Simulation summary

NiP3 (space group Im-3) was studied in r2SCAN meta-GGA, where its highest phonon energy equals 55 meV. Within r²SCAN+U, monoclinic Rb2U3NpO12 (space group C2/m) is found to have an other spins edge below the valence band top of 0.29 eV and an other spins edge above the conduction band bottom of 0.01 eV.